* LiLuZrPt (F-43m): DFT-r2SCAN cell volume 308.3 Å³, number of atoms in the cell 16
* As$_{4}$Pd$_{4}$Tb$_{3}$ (Immm): DFT-r2SCAN cell volume 413.4 Å³, number of formula units Z 2
* GdLiPb$_{2}$S$_{4}$ (I4/mmm): DFT-r2SCAN unit cell volume (16 atoms) 390.9 Å³
* orthorhombic AgCl$_{2}$Cs: DFT-r2SCAN unit-cell volume 481.1 Å³, number of atoms in the cell 16
* Mg2CoB6 (Pmma): DFT-PBEsol volume of the conventional unit cell 155.2 Å³, number of formula units Z 2
* C15 TaCo2 (Fd-3m): DFT-PBEsol unit-cell volume 293.0 Å³, number of formula units Z 8
* GaInScY (P4mm): DFT-r2SCAN cell volume (4 atoms) 89.98 Å³
* Hf$_{3}$O$_{8}$Sn (C2/m): DFT-r2SCAN volume of the unit cell 296.5 Å³, number of formula units Z 2, volume per atom 12.35 Å³
* Zr2Ta3C4O (R-3m): DFT-r2SCAN unit cell volume (hexagonal axes) 350.1 Å³, number of formula units Z 3
* CuGaGe$_{2}$Pr (I4mm): DFT-r2SCAN volume of the conventional unit cell 191.9 Å³, number of formula units Z 2
* C$_{5}$Ti$_{4}$V (I4/m): DFT-PBEsol volume of the conventional unit cell (Z = 2) 192.6 Å³
* Ge$_{2}$NbScTe$_{2}$ (P4mm): PET-OMat-S (machine-learned potential) unit cell volume (Z = 1) 126.6 Å³
* InPS2Se2 (P1): PET-OMat-S (machine-learned potential) volume of the unit cell 170.3 Å³, number of atoms in the cell 6
* C$_{7}$Si (R3m): DFT-PBEsol unit-cell volume (hexagonal axes, 24 atoms) 162.1 Å³
* MgPt$_{4}$Zr (F$\bar{4}$3m): DFT-r2SCAN cell volume V 413.5 Å³, number of formula units Z 4, volume per atom 17.23 Å³
* BrClN$_{2}$Zr$_{2}$ (Pmm2): optB88-vdW unit cell volume 124.3 Å³, number of formula units Z 1, volume per atom 20.72 Å³